Calculated properties

ordered Sc0.5Ga0.25Al0.25N in R3m | GGA-PBEsol | lowest ω_opt(Γ) (< 0 if imaginary): 116.8 cm⁻¹ | ε_∞ (isotropic average): 9.198 | n_avg (long-wavelength limit, mean over directions): 3.033
hexagonal close-packed Ag, +3% [1-100] uniaxial strain, lateral dimensions fixed | revPBE | lowest ω_opt(Γ) (< 0 if imaginary): 66.82 cm⁻¹